First-principles data

The (001) surface of Cu2BeGeTe4 [I-4] (ending in half a plane of CuGe over 2 Te, from the bulk band edges) was studied in r2SCAN+rVV10, where its conduction band minimum below the vacuum level equals 4.48 eV.
a (110)-oriented AgGaSeS surface [I2₁2₁2₁] (terminated by Se over AgGa, from the bulk band edges) was studied in HSE06, where its conduction band minimum below the vacuum level equals 4.42 eV.
The (100) surface of Bi2Fe4O9 [Pbam] (ending in Bi over FeO, from the bulk band edges) was studied in HSE06, where its conduction band minimum below the vacuum level equals 1.95 eV.
a (010)-oriented K₂BaCd₂Te₄ surface [C2/m] (thickness t = 6.9 Å) was studied in r2SCAN, where its conduction band minimum below the vacuum level equals 2.85 eV.